r2SCAN meta-GGA gives La$_2$Rh$_3$Ga$_5$ in Ibam a mean Bader atomic volume of lanthanum of 21.3 Å³, a mean Bader atomic volume of rhodium of 21.2 Å³ and a mean Bader atomic volume of gallium of 16.6 Å³. r2SCAN meta-GGA predicts that K$_2$Tl$_2$IrO$_6$ in C2/m has a mean Bader atomic volume of potassium of 19.3 Å³, a mean Bader atomic volume of thallium of 18.3 Å³, a mean Bader atomic volume of iridium of 11.8 Å³ and a mean Bader atomic volume of oxygen of 14.3 Å³. r2SCAN meta-GGA predicts that UGa$_3$ in Pm$\bar{3}$m has a mean Bader atomic volume of uranium of 21.2 Å³ and a mean Bader atomic volume of gallium of 18.6 Å³. r2SCAN+rVV10 predicts that TlIn$_4$Br$_5$ in Immm has a mean Bader atomic volume of thallium of 32.6 Å³, a mean Bader atomic volume of indium of 31.5 Å³ and a mean Bader atomic volume of bromine of 38.9 Å³. r2SCAN meta-GGA gives Ca$_3$Ag$_2$Ge$_3$ in Cmcm a mean Bader atomic volume of calcium of 14.6 Å³, a mean Bader atomic volume of silver of 24.9 Å³ and a mean Bader atomic volume of germanium of 28.7 Å³. r2SCAN+U gives SrCr$_3$Ti$_4$O$_{12}$ in Im$\bar{3}$ a mean Bader atomic volume of strontium of 13.9 Å³, a mean Bader atomic volume of chromium of 10.4 Å³, a mean Bader atomic volume of titanium of 6.8 Å³ and a mean Bader atomic volume of oxygen of 11.6 Å³. r2SCAN meta-GGA gives MnZn13 in C2/m a mean Bader atomic volume of manganese of 12.0 Å³ and a mean Bader atomic volume of zinc of 14.6 Å³. r2SCAN meta-GGA predicts that MnSr<sub>2</sub>NaH<sub>6</sub> in Fm-3m has a mean Bader atomic volume of sodium of 8.1 Å³, a mean Bader atomic volume of strontium of 18.5 Å³, a mean Bader atomic volume of manganese of 12.6 Å³ and a mean Bader atomic volume of hydrogen of 9.2 Å³. r2SCAN+U predicts that LiV$_6$O$_{13}$ in C2/m has a mean Bader atomic volume of lithium of 3.8 Å³, a mean Bader atomic volume of vanadium of 7.1 Å³ and a mean Bader atomic volume of oxygen of 13.6 Å³. r2SCAN meta-GGA gives NbN (niobium nitride) in I4$_1$md a mean Bader atomic volume of niobium of 11.6 Å³ and a mean Bader atomic volume of nitrogen of 10.2 Å³. r2SCAN+rVV10 gives Cs$_6$Au$_3$ICl$_2$ in C2/m a mean Bader atomic volume of cesium of 40.4 Å³, a mean Bader atomic volume of gold of 51.3 Å³, a mean Bader atomic volume of iodine of 59.3 Å³ and a mean Bader atomic volume of chlorine of 41.1 Å³. r2SCAN meta-GGA gives Ag$_5$PTe$_2$S$_4$ in Amm2 a mean Bader atomic volume of silver of 20.9 Å³, a mean Bader atomic volume of phosphorus of 11.0 Å³, a mean Bader atomic volume of tellurium of 32.7 Å³ and a mean Bader atomic volume of sulfur of 24.1 Å³. r2SCAN+U gives CaNiCrO(PO$_4$)$_2$ in Pnma a mean Bader atomic volume of calcium of 12.5 Å³, a mean Bader atomic volume of nickel of 8.8 Å³, a mean Bader atomic volume of chromium of 7.1 Å³, a mean Bader atomic volume of phosphorus of 2.8 Å³ and a mean Bader atomic volume of oxygen of 14.7 Å³. r2SCAN+rVV10 predicts that C$_{11}$H$_{13}$NO in P2$_1$ has a mean Bader atomic volume of carbon of 9.7 Å³, a mean Bader atomic volume of hydrogen of 6.6 Å³, a mean Bader atomic volume of oxygen of 17.8 Å³ and a mean Bader atomic volume of nitrogen of 10.6 Å³. r2SCAN+rVV10 gives C$_6$H$_4$Ag$_2$AsNO$_6$ in P2$_1$ a mean Bader atomic volume of silver of 19.7 Å³, a mean Bader atomic volume of carbon of 10.7 Å³, a mean Bader atomic volume of arsenic of 8.9 Å³, a mean Bader atomic volume of oxygen of 15.4 Å³, a mean Bader atomic volume of nitrogen of 7.6 Å³ and a mean Bader atomic volume of hydrogen of 4.8 Å³. r2SCAN+rVV10 gives Rb$_2$SeCl$_4$ in I4/mmm a mean Bader atomic volume of rubidium of 27.2 Å³, a mean Bader atomic volume of selenium of 27.2 Å³ and a mean Bader atomic volume of chlorine of 32.4 Å³. r2SCAN+rVV10 gives SnGeO$_3$ in R$\bar{3}$ a mean Bader atomic volume of tin of 26.6 Å³, a mean Bader atomic volume of germanium of 5.9 Å³ and a mean Bader atomic volume of oxygen of 13.3 Å³. r2SCAN+U gives Zn2NpO2(PO4)2 in C2/m a mean Bader atomic volume of zinc of 9.2 Å³, a mean Bader atomic volume of neptunium of 14.5 Å³, a mean Bader atomic volume of phosphorus of 2.8 Å³ and a mean Bader atomic volume of oxygen of 15.2 Å³. r2SCAN meta-GGA gives SrLa2IrO6 in P21/c a mean Bader atomic volume of lanthanum of 18.8 Å³, a mean Bader atomic volume of strontium of 15.3 Å³, a mean Bader atomic volume of iridium of 12.3 Å³ and a mean Bader atomic volume of oxygen of 13.5 Å³. r2SCAN meta-GGA gives Ba$_2$CuF$_7$ in C2/c a mean Bader atomic volume of barium of 23.3 Å³, a mean Bader atomic volume of copper of 9.6 Å³ and a mean Bader atomic volume of fluorine of 14.5 Å³. r2SCAN+U predicts that Cs$_2$Cu$_3$VF$_{12}$ in Cm has a mean Bader atomic volume of cesium of 37.9 Å³, a mean Bader atomic volume of copper of 9.0 Å³, a mean Bader atomic volume of vanadium of 6.4 Å³ and a mean Bader atomic volume of fluorine of 14.5 Å³. r2SCAN meta-GGA predicts that Cu$_3$Al in Immm has a mean Bader atomic volume of copper of 13.7 Å³ and a mean Bader atomic volume of aluminum of 7.1 Å³. r2SCAN meta-GGA predicts that Rb$_2$Pd$_3$S$_4$ in Fddd has a mean Bader atomic volume of rubidium of 28.4 Å³, a mean Bader atomic volume of palladium of 19.4 Å³ and a mean Bader atomic volume of sulfur of 27.5 Å³. r2SCAN meta-GGA predicts that Ta3NbC2As2 in P3m1 has a mean Bader atomic volume of tantalum of 12.5 Å³, a mean Bader atomic volume of niobium of 12.6 Å³, a mean Bader atomic volume of carbon of 11.8 Å³ and a mean Bader atomic volume of arsenic of 20.2 Å³.